First-principles data

- CrIr$_5$As [P4/mmm]: PET-OMat-S (machine-learned potential) elastic stiffness coefficient c$_{44}$ 132.5 GPa, ν$_H$ 0.277, longitudinal acoustic velocity (polycrystalline average) 4.846 km s⁻¹, isotropic aggregate V$_S$ 2.690 km s⁻¹, elastic-constant Debye temperature T$_D$ 361.4 K
- NbMo2Si6 [C222]: AM05 density of states N(E) averaged over approximately E$_F$ ± 0.4 eV 0.271 states/eV per atom
- BaSrSn [Pnma]: DFT-r2SCAN cell volume per atom 41 Å^3/atom
- YScFe2CGe2 [Cm], neutral Y interstitial, 28-atom cell: DFT-r2SCAN density of states N(E) averaged over approximately E$_F$ ± 0.4 eV 0.529 states/eV per atom